Computed values

Within r²SCAN, Sr2NdCu2NbO8 (I4/mcm) is found to have a total magnetization excluding 4f moments of 0.00 μB per formula unit. Within r²SCAN, ErNi10Si2 (P4/nmm) is found to have a total magnetization excluding 4f moments of 0.75 μB per formula unit, a magnetisation excluding the 4f contribution of 0.058 T and a Fermi-level spin polarization in percent (4f moments excluded) of -27.